Computed values

Compound	Space group	Theory	Splitting of the top two valence bands [eV]
cubic Ba4CuNb3O12	Im-3m	r²SCAN	0.00
trigonal CsRb2I3	P-3m1	r2SCAN+rVV10	0.00
monoclinic KNaPt(CN)4·3H2O	Cc	r2SCAN+rVV10	2.07
orthorhombic TlCuZrSe2S	Cmcm	r²SCAN	0.17
monoclinic LiTlZnTe2	C2/m	r2SCAN+rVV10	0.12
C17H8Br2F4O2	P-1	r2SCAN+rVV10	0.13
rhombohedral BaTiF6	R-3m	r²SCAN	0.38
monoclinic AuIrS4	P2/m	r²SCAN	0.73
monoclinic ZrS2	C2/m	r²SCAN	0.01
PbHg2UO6	R-3	r²SCAN	0.52
Cs3TlSe3	C2/m	r2SCAN+rVV10	0.00
monoclinic Sn(HF2)F3	C2/c	r2SCAN+rVV10	0.00
trigonal TlCaNdCl6	P-31c	r2SCAN+rVV10	0.31
orthorhombic Na2Mg(PO4)F	Pbcn	r²SCAN	0.00
tetragonal La6FeBr10	P41	r2SCAN+rVV10	0.00
monoclinic Ag2GeO2F2	C2/m	r²SCAN	0.12
orthorhombic Tm3GaO6	Cmc21	r²SCAN	0.08
monoclinic BaCaPtO3	C2/m	r²SCAN	0.03
monoclinic CsHf2Br9	P2/c	r2SCAN+rVV10	0.00
monoclinic BaPd2Se4	P21/m	r2SCAN+rVV10	0.02
tetragonal TlInPo2	I4/mcm	r2SCAN+rVV10	0.37
trigonal Ca2GeI6	P-31m	r2SCAN+rVV10	0.68
tetragonal Na2Mg2AsP	P4mm	r²SCAN	0.00
monoclinic Rb3NaV2O7	C2/m	r²SCAN	0.01